Formula & Space group & Theory & Result \\
\hline
Ba$_{2}$(OH)$_{2}$IBr & P3m1 & r²SCAN & electron eff. mass (ab plane) 0.43 m_e; electron effective mass along the c axis 0.40 m_e \\
C$_{13}$H$_{15}$Cl$_{4}$NO$_{4}$ & P2$_{1}$ & r2SCAN+rVV10 & b-axis electron effective mass 4.5 m_e \\